First-principles data

- Ge4SeS3 in P-1, conduction electrons: HSE06+SOC highest power factor normalised by the relaxation time at 300 K 27 ×10¹⁰ W/(m K² s), highest power factor normalised by the relaxation time at 600 K 60 ×10¹⁰ W/(m K² s), highest power factor normalised by the relaxation time at 900 K 87 ×10¹⁰ W/(m K² s)
- InAl2As3 (indium aluminum arsenide) in Cc, hole carriers: HSE06+SOC maximum PF/τ at 300 K with a Seebeck coefficient of at least 100 μV/K in magnitude 7.4 ×10¹⁰ W/(m K² s), maximum PF/τ at 600 K with a Seebeck coefficient of at least 100 μV/K in magnitude 31 ×10¹⁰ W/(m K² s)
- Mg2TaN3 (magnesium tantalum nitride) in C2/m, conduction electrons: r2SCAN+SOC maximum PF/τ at 300 K with a Seebeck coefficient of at least 100 μV/K in magnitude 3.5 ×10¹⁰ W/(m K² s), maximum PF/τ at 600 K with a Seebeck coefficient of at least 100 μV/K in magnitude 28 ×10¹⁰ W/(m K² s)
- AgTi2(PO4)3 in R-3c, electrons: r2SCAN+SOC (remark: The electrons are so heavy that they may hop rather than move in bands, which the calculation assumes) highest power factor normalised by the relaxation time at 300 K 3.2 ×10¹⁰ W/(m K² s), highest power factor normalised by the relaxation time at 600 K 5.9 ×10¹⁰ W/(m K² s), highest power factor normalised by the relaxation time at 900 K 6.6 ×10¹⁰ W/(m K² s)
- cubic antiperovskite Rb3OBr, conduction electrons: r2SCAN+SOC (remark: The undoped crystal's own electrons and holes change the coefficient by 10 μV/K or more up to 10¹⁸ per cm³ at 900 K, and the second set's often at heavier doping and lower temperature too. Those values hang on the gap, and on giving electrons and holes the same relaxation time. r2SCAN usually makes a gap too narrow. HSE06 gives these bands a gap of 1.61 eV) highest power factor normalised by the relaxation time at 300 K 2.5 ×10¹⁰ W/(m K² s), highest power factor normalised by the relaxation time at 600 K 6.9 ×10¹⁰ W/(m K² s), highest power factor normalised by the relaxation time at 900 K 13 ×10¹⁰ W/(m K² s)
- CdAg4Si2S7 in Cc, conduction electrons: HSE06+SOC highest power factor normalised by the relaxation time at 300 K 2.0 ×10¹⁰ W/(m K² s), highest power factor normalised by the relaxation time at 600 K 5.5 ×10¹⁰ W/(m K² s), highest power factor normalised by the relaxation time at 900 K 9.5 ×10¹⁰ W/(m K² s)
- CsLiN2H4 in P6222, hole carriers: r2SCAN+SOC (remark: The holes are so heavy that they may hop rather than move in bands, which the calculation assumes) highest power factor normalised by the relaxation time at 300 K 11 ×10¹⁰ W/(m K² s), highest power factor normalised by the relaxation time at 600 K 10 ×10¹⁰ W/(m K² s), highest power factor normalised by the relaxation time at 900 K 10 ×10¹⁰ W/(m K² s)
- Na2H4Te2O7 in P-1, conduction electrons: r2SCAN+SOC highest power factor normalised by the relaxation time at 300 K 10 ×10¹⁰ W/(m K² s), highest power factor normalised by the relaxation time at 600 K 16 ×10¹⁰ W/(m K² s), highest power factor normalised by the relaxation time at 900 K 19 ×10¹⁰ W/(m K² s)
- VCu3SeS3 in R3m, conduction electrons: r2SCAN+SOC (remark: The undoped crystal's own electrons and holes change the coefficient by 10 μV/K or more up to 10¹⁹ per cm³ at 900 K, and the second set's often at heavier doping and lower temperature too. Those values, of which some even have their sign reversed, hang on the gap, and on giving electrons and holes the same relaxation time. r2SCAN usually makes a gap too narrow. HSE06 gives these bands a gap of 1.88 eV) highest power factor normalised by the relaxation time at 300 K 15 ×10¹⁰ W/(m K² s), highest power factor normalised by the relaxation time at 600 K 25 ×10¹⁰ W/(m K² s), highest power factor normalised by the relaxation time at 900 K 28 ×10¹⁰ W/(m K² s)
- intermetallic MgTiRhAl in F-43m, hole carriers: r2SCAN+SOC (remark: The undoped crystal's own electrons and holes change the coefficient by 10 μV/K or more up to 10¹⁸ per cm³ at 600 K and up to 10¹⁹ at 900 K, and the second set's often at heavier doping and lower temperature too. Those values hang on the gap, and on giving electrons and holes the same relaxation time. HSE06 gives these bands a gap of 1.11 eV) highest power factor normalised by the relaxation time at 300 K 69 ×10¹⁰ W/(m K² s), highest power factor normalised by the relaxation time at 600 K 120 ×10¹⁰ W/(m K² s), highest power factor normalised by the relaxation time at 900 K 140 ×10¹⁰ W/(m K² s)
- Ba2Ag2HfSe5 (barium silver hafnium selenide) in C2/m, hole carriers: HSE06+SOC highest power factor normalised by the relaxation time at 600 K 8.5 ×10¹⁰ W/(m K² s), highest power factor normalised by the relaxation time at 900 K 16 ×10¹⁰ W/(m K² s)
- Ba2Y2O5 (barium yttrium oxide) in C2/m, conduction electrons: HSE06+SOC highest power factor normalised by the relaxation time at 300 K 7.1 ×10¹⁰ W/(m K² s), highest power factor normalised by the relaxation time at 600 K 20 ×10¹⁰ W/(m K² s), highest power factor normalised by the relaxation time at 900 K 35 ×10¹⁰ W/(m K² s)
- BaAgAs (barium silver arsenide) in P63/mmc, conduction electrons: r2SCAN+SOC (remark: The undoped crystal's own electrons and holes change the coefficient by 10 μV/K or more up to 10¹⁸ per cm³ at 600 K and up to 10¹⁹ at 900 K, and the second set's often at heavier doping and lower temperature too. Those values, of which some even have their sign reversed, hang on the gap, and on giving electrons and holes the same relaxation time. r2SCAN usually makes a gap too narrow. HSE06 gives these bands a gap of 0.65 eV) highest power factor normalised by the relaxation time at 300 K 18 ×10¹⁰ W/(m K² s), highest power factor normalised by the relaxation time at 600 K 56 ×10¹⁰ W/(m K² s), highest power factor normalised by the relaxation time at 900 K 96 ×10¹⁰ W/(m K² s)
- CdAlCl4 (cadmium aluminum chloride) in P-1, conduction electrons: r2SCAN+SOC highest power factor normalised by the relaxation time at 300 K 3.6 ×10¹⁰ W/(m K² s), highest power factor normalised by the relaxation time at 600 K 8.2 ×10¹⁰ W/(m K² s), highest power factor normalised by the relaxation time at 900 K 11 ×10¹⁰ W/(m K² s)
- Mo2Se3S in P3m1, hole carriers: HSE06+SOC maximum PF/τ at 300 K with a Seebeck coefficient of at least 100 μV/K in magnitude 3.8 ×10¹⁰ W/(m K² s)
- SbSe2 in C2/m, conduction electrons: r2SCAN+SOC (remark: The undoped crystal's own electrons and holes change the coefficient by 10 μV/K or more up to 10¹⁸ per cm³ at 900 K, and the second set's often at heavier doping and lower temperature too. Those values hang on the gap, and on giving electrons and holes the same relaxation time. r2SCAN usually makes a gap too narrow. HSE06 gives these bands a gap of 1.14 eV) maximum PF/τ at 300 K with a Seebeck coefficient of at least 100 μV/K in magnitude 4.6 ×10¹⁰ W/(m K² s)
- Cd2As3I in C2/c, conduction electrons: r2SCAN+SOC highest power factor normalised by the relaxation time at 300 K 5.9 ×10¹⁰ W/(m K² s), highest power factor normalised by the relaxation time at 600 K 20 ×10¹⁰ W/(m K² s), highest power factor normalised by the relaxation time at 900 K 36 ×10¹⁰ W/(m K² s)
- CdC4N2H4Cl2 in C2/m, hole carriers: r2SCAN+SOC highest power factor normalised by the relaxation time at 300 K 14 ×10¹⁰ W/(m K² s), highest power factor normalised by the relaxation time at 600 K 36 ×10¹⁰ W/(m K² s), highest power factor normalised by the relaxation time at 900 K 48 ×10¹⁰ W/(m K² s)
- TeSe2 in R-3m, conduction electrons: r2SCAN+SOC (remark: The undoped crystal's own electrons and holes change the coefficient by 10 μV/K or more up to 10¹⁸ per cm³ at 300 K, up to 10¹⁹ at 600 K and up to 10¹⁹ at 900 K, and the second set's often at heavier doping and lower temperature too. Those values hang on the gap, and on giving electrons and holes the same relaxation time. r2SCAN usually makes a gap too narrow. HSE06 gives these bands a gap of 0.25 eV) highest power factor normalised by the relaxation time at 300 K 8.8 ×10¹⁰ W/(m K² s), highest power factor normalised by the relaxation time at 600 K 22 ×10¹⁰ W/(m K² s), highest power factor normalised by the relaxation time at 900 K 35 ×10¹⁰ W/(m K² s)
- layered perovskite MgRb2F4, hole carriers: r2SCAN+SOC (remark: The holes are so heavy that they may hop rather than move in bands, which the calculation assumes) highest power factor normalised by the relaxation time at 300 K 15 ×10¹⁰ W/(m K² s), highest power factor normalised by the relaxation time at 600 K 20 ×10¹⁰ W/(m K² s), highest power factor normalised by the relaxation time at 900 K 23 ×10¹⁰ W/(m K² s)
- SrAgScTe3 (strontium silver scandium telluride) in P21/m, hole carriers: HSE06+SOC maximum PF/τ at 300 K with a Seebeck coefficient of at least 100 μV/K in magnitude 3.2 ×10¹⁰ W/(m K² s), maximum PF/τ at 600 K with a Seebeck coefficient of at least 100 μV/K in magnitude 12 ×10¹⁰ W/(m K² s)
- Ba2TeF2 in I4/mmm, electrons: r2SCAN+SOC maximum PF/τ at 600 K with a Seebeck coefficient of at least 100 μV/K in magnitude 11 ×10¹⁰ W/(m K² s), maximum PF/τ at 900 K with a Seebeck coefficient of at least 100 μV/K in magnitude 24 ×10¹⁰ W/(m K² s)
- digallium trisulfide in I41md, hole carriers: HSE06+SOC highest power factor normalised by the relaxation time at 300 K 13 ×10¹⁰ W/(m K² s), highest power factor normalised by the relaxation time at 600 K 33 ×10¹⁰ W/(m K² s), highest power factor normalised by the relaxation time at 900 K 44 ×10¹⁰ W/(m K² s)
- hydrazinium cadmium sulfate in P-1, conduction electrons: r2SCAN+SOC highest power factor normalised by the relaxation time at 300 K 4.1 ×10¹⁰ W/(m K² s), highest power factor normalised by the relaxation time at 600 K 11 ×10¹⁰ W/(m K² s), highest power factor normalised by the relaxation time at 900 K 19 ×10¹⁰ W/(m K² s)